double perovskite La₂ZnPtO₆ was studied in r2SCAN, where its ⟨ε_static⟩ equals 20.3, its average polar optical phonon energy ħω_po equals 51 meV and its average phonon energy equals 38 meV.
GaAl3P4 in P-43m was studied in r2SCAN, where its ⟨ε_static⟩ equals 10.0, its average polar optical phonon energy ħω_po equals 58 meV and its average phonon energy equals 37 meV.